* alpha-CaAlF5: DFT (r2SCAN) theoretical E_g (direct) 8.21 eV
* Hg3Te2IBr in C2/m: r²SCAN+rVV10 bulk elastic modulus 23 GPa
* Sr(O2)Br2 in C2/m: hybrid DFT (HSE06) largest absolute integrated magnetization in any O atomic sphere 0.56 μB
* InAsSe3 in Cmc21, substitutional iron impurity at the arsenic site: r²SCAN+rVV10 with HSE06 band edges zero-phonon transition energy for electron capture by the q = 0 defect 0.72 eV, structural relaxation energy after a defect of charge 0 captures an electron 0.20 eV, mean phonon energy ħω for electron capture at q = 0 21 meV, lower-bound Huang-Rhys factor for capture of an electron by the defect with charge 0 9.7, classical barrier height E_b for radiationless electron capture at defect charge 0 0.33 eV, emission peak energy for radiative electron capture in charge state 0 0.52 eV
* Sr2TaN3 in C2/c, W on Ta's site: r²SCAN with HSE06 band edges number of unpaired electrons in the +1 charge state 0.00, number of unpaired electrons in the 0 charge state 1, number of unpaired electrons in the -1 charge state 0.00
* NaLiUSe3 in C2/m: DFT (r2SCAN) μ_U 2.04 μB
* CuInSTe in I212121: DFT-PBEsol G_VRH 22.13 GPa, VRH Young's modulus 59.22 GPa, Hill-averaged Poisson ratio 0.338, longitudinal wave speed c_L in a polycrystal 4.008 km s⁻¹, aggregate shear-wave velocity V_S 1.984 km s⁻¹, Debye temperature from elastic constants 226.9 K
* Cs2Li3I5 in C2/m, (001) surface, ending in half a plane of I over I and Li: r²SCAN+rVV10 occupied surface-state energy relative to the VBM 0.51 eV, tensile surface stress τ averaged over in-plane directions -0.1 N/m
* film of V3Ge(100) on TiC(100): r²SCAN+rVV10 ideal work of separation 3.04 J/m², minimum distance across the interface d_min 1.98 Å, ΔΦ (V3Ge relative to TiC) -0.232 eV
* InTeBr in P21/c, at 300 kelvin: r²SCAN+rVV10 lattice contribution to the thermal conductivity parallel to a 0.46 W m-1 K-1, LTC along the b-axis 0.85 W m-1 K-1, c-axis phonon thermal conductivity k_ph 0.87 W m-1 K-1
* Pb2CuPaS5 in Cmc21: DFT (r2SCAN) formation energy -1.07 eV per atom
* Cu2AlSeS2 in Cc: DFT (r2SCAN) (ρλ)_max (worst transport axis) 35.1 ×10⁻¹⁶ Ω m²